Calculated properties

1. Nb$_5$CuAl$_4$ (P4/mmm, No. 123): r2SCAN meta-GGA unit cell volume 162.7 Å³, number of atoms in the cell 10
2. NaSn$_4$Se$_5$ (I4/m, No. 87): r2SCAN+rVV10 unit cell volume 515.4 Å³, number of formula units Z 2